Computed values

According to r2SCAN, Mo4N3 (space group No. 44) has a r2SCAN resistivity of a square wire of width 8 nm at 300 K of 47.8 μΩ·cm.
According to r2SCAN, ScHf3N4 (space group No. 221) has a r2SCAN resistivity of a square wire of width 8 nm at 300 K of 19.4 μΩ·cm.